First-principles data

Crystal & Symmetry & Functional & Remark & Result \\
\hline
cubic TiSrO3 & Pm-3m & HSEsol & - & volume of the conventional unit cell (Z = 1) 57.70 Å³ \\
Pd3FeZn2 & P4/mmm & PBEsol & - & volume of the conventional unit cell (Z = 1) 81.40 Å³ \\
CaH(BH4) & Pmn21 & r2SCAN & - & volume of the conventional unit cell 121.5 Å³; number of formula units Z 2 \\
ScCuF4 & R-3m & revPBE & - & volume of the conventional unit cell (hexagonal axes, 18 atoms) 230.2 Å³ \\
Zn2Pt & Cmcm & r2SCAN & - & volume of the conventional unit cell 169.3 Å³; number of atoms in the cell 12 \\
SbNbO4 & C2/c & PBEsol & - & volume of the conventional unit cell (Z = 4) 303.6 Å³ \\
hcp Ti & - & AM05 & - & volume of the conventional unit cell 33.33 Å³; number of atoms in the cell 2; volume per atom 16.67 Å³ \\
TiLuB2O6 & R-3 & PBE & - & volume of the conventional unit cell (hexagonal axes, 30 atoms) 313.4 Å³ \\
InGaAlP3 & P3m1 & PBE+D3 & - & volume of the conventional unit cell (Z = 1) 133.2 Å³ \\
ZrSnO3 & R3m & r2SCAN & - & volume of the conventional unit cell (hexagonal axes, Z = 3) 220.3 Å³ \\
La2ZnIn8 & P4/mmm & r2SCAN & - & volume of the conventional unit cell (Z = 1) 287.8 Å³; volume per atom 26.16 Å³ \\
GaBPAs & Pmm2 & PBEsol & - & volume of the conventional unit cell (4 atoms) 66.41 Å³ \\
Ag8SeF6 & R-3 & SevenNet-0 (machine-learned potential) & - & volume of the conventional unit cell (hexagonal axes, Z = 3) 717.0 Å³ \\
NbSiO4 & I4_1/amd & r2SCAN & - & volume of the conventional unit cell 256.3 Å³; number of atoms in the cell 24 \\
corundum-type Co2O3 & - & r2SCAN & - & volume of the conventional unit cell (hexagonal axes) 252.6 Å³; number of atoms in the cell 30; volume per atom 8.420 Å³ \\
V4Nb4Sr5K3O24 & C2 & r2SCAN & - & volume of the conventional unit cell 979.2 Å³; number of formula units Z 2 \\
Tb2MgPd2 & P4/mbm & r2SCAN & - & volume of the conventional unit cell 221.9 Å³; number of formula units Z 2 \\
IrGe & Pnma & r2SCAN & - & volume of the conventional unit cell 125.3 Å³; number of formula units Z 4 \\
TbPr2Na3Te6 & C2/m & r2SCAN+rVV10 & - & volume of the conventional unit cell 782.6 Å³; number of formula units Z 2 \\
rhombohedral FeLaO3 & - & PBEsol & doubtful & volume of the conventional unit cell (hexagonal axes) 334.5 Å³; number of formula units Z 6; volume per atom 11.15 Å³ \\
HfZnS3 & R-3c & r2SCAN+D3(BJ)-ATM & - & volume of the conventional unit cell (hexagonal axes, 30 atoms) 620.2 Å³ \\
Ga5P3As2 & R3m & GFN1-xTB (tight binding) & - & volume of the conventional unit cell (hexagonal axes) 691.0 Å³; number of formula units Z 3 \\
AuNaS2 & C2/m & HSE06 & - & volume of the conventional unit cell 185.7 Å³; number of formula units Z 2; volume per atom 23.21 Å³ \\
Ag2BaTe2 & I4/mmm & r2SCAN & - & volume of the conventional unit cell 294.6 Å³; number of formula units Z 2; volume per atom 29.46 Å³ \\